Simulation summary

With r2SCAN, we obtain for Ni₅Zn₂Sn intermetallic (space group I4/mmm) a Ni 3d contribution to N(E_F) in states per eV per Ni atom of 0.53, a Zn 3d contribution to N(E_F) in states per eV per Zn atom of 0.013, a Sn 5s contribution to N(E_F) in states per eV per Sn atom of 0.053 and a Sn 5p contribution to N(E_F) in states per eV per Sn atom of 0.28.